Formula  Space group  Case  experiment  Method  Remark  Result
C<sub>21</sub>H<sub>16</sub>N<sub>2</sub>O  No. 9  -  -  HSE06  -  calculated bandgap energy 2.2 eV
rock-salt dysprosium phosphide  -  -  density 7.107 g/cm³ (X-ray)  r2SCAN  -  density ρ 7.07 g cm⁻³; energy above the convex hull of competing phases -272 meV per atom; electronic density of states at the Fermi level N(E<sub>F</sub>) 0.08 per eV per atom
Ta<sub>2</sub>WSiC<sub>4</sub>  No. 156  -  -  r2SCAN  -  enthalpy of formation 0.1 eV atom⁻¹
rock-salt tin monoselenide  -  -  SnSe (Pnma): formation enthalpy -92 kJ/mol (298 K)  MACE-MPA-0 (machine-learned potential)  -  enthalpy of formation -0.4 eV atom⁻¹
RbCdCrBr<sub>6</sub>  No. 149  -  -  r²SCAN+U+rVV10  -  valence-band hole effective mass within the ab plane 4.7 m₀; hole effective mass along the c axis 33 m₀
Y3SbO7  P-1  at 300 K  -  r2SCAN  -  a-axis phonon thermal conductivity κ<sub>ph</sub> 4.7 W/m·K; lattice thermal conductivity along [010] 3.9 W/m·K; lattice part of the thermal conductivity along c 4.9 W/m·K
MnFeSi<sub>2</sub>  No. 123  -  -  r2SCAN  -  slope of ln(magnetic moment) vs. ln(volume) 4.32; bulk modulus under hydrostatic loading 250 GPa
trigonal LaSnSbO6  P312, #149  -  -  r2SCAN  -  lowest Γ-point phonon frequency excluding acoustic modes (imaginary reported as negative) 123.1 1/cm
CeSc(BH<sub>4</sub>)<sub>6</sub>  No. 202  -  -  r²SCANh  -  density ρ 1.38 g cm⁻³; energy above the convex hull of competing phases -31 meV per atom
CaCN<sub>2</sub> (calcium cyanamide)  No. 166  -  -  r²SCAN+U, at the ground state's structure  -  estimated depth of the Ce³⁺ 5d level below the conduction band edge 1.09 eV
PdNi<sub>4</sub>Cu<sub>4</sub>(100) slab  No. 139  7.6 Å film  -  HSE06  doubtful  electron work function 4.0 eV
La<sub>4</sub>ScTe<sub>5</sub>  No. 166  -  -  r²SCAN+rVV10  -  enthalpy of formation -1.7 eV atom⁻¹
Co<sub>5</sub>(P<sub>2</sub>O<sub>7</sub>)<sub>4</sub>  No. 2  -  -  r²SCAN+U  -  m<sub>e</sub>* along [101] 45 m₀
ζ-Pu<sub>3</sub>Ga  -  -  -  r2SCAN  -  net magnetization 2.08 T; spin polarisation at the Fermi level 23 %
AlInP<sub>2</sub>(100) (P-4m2) [zincblende (110)] with a SiO<sub>2</sub>(100) (I-42d) overlayer  -  -  -  r²SCAN+rVV10  -  shortest nearest-neighbor distance across the interface 1.73 Å
Ho2Ru3Ge5  Ibam  -  -  r2SCAN  -  reflectivity at 450 nm 44 %; reflectivity at 550 nm 45 %; reflectivity at 633 nm 43 %; reflectivity at 650 nm 44 %
CsTlSnCl<sub>5</sub>Br  No. 44  -  -  PBEsol  -  mean high-frequency relative permittivity 3.487; polarization-averaged long-wavelength refractive index 1.867
monoclinic sodium antimony disulfide  No. 15  S<sub>Sb</sub>  -  HSE06  further charges may be stable  trap level E<sub>t</sub> − E<sub>v</sub> (+1/−1) 0.24 eV; trap depth E<sub>c</sub> − E<sub>t</sub> (+1/−1) 1.33 eV
MgSc2Se  R-3m  -  -  optB86b-vdW  -  enthalpy of formation -0.8 eV atom⁻¹
KRb3Pd2H4  Amm2  -0.8% uniaxial strain along [010]  -  HSE06  -  lowest Γ-point phonon frequency excluding acoustic modes (imaginary reported as negative) 42.81 1/cm
Li<sub>2</sub>BeGeS<sub>4</sub>  No. 20  -  -  r2SCAN  -  density ρ 2.44 g cm⁻³; energy above the convex hull of competing phases 40 meV per atom; cohesive energy (E<sub>coh</sub>) 3.88 eV atom⁻¹
LaNi  No. 63  -  -  PBEsol  -  electron-phonon coupling constant λ 0.589; electron mean free path at 300 K 3.556 nm
Mn<sub>2</sub>CoMg  No. 216  -  -  PBEsol  not the ground state  elastic tensor component C<sub>12</sub> 122.8 GPa; elastic tensor component C<sub>44</sub> 57.05 GPa; highest spin moment of any atom 3.269 Bohr magnetons; Poisson's ratio (Voigt–Reuss–Hill average) 0.402
BaCu(CO<sub>3</sub>)<sub>2</sub>  No. 2  -  -  r2SCAN  -  separation of the two highest valence bands in the VBM spin channel 0.37 eV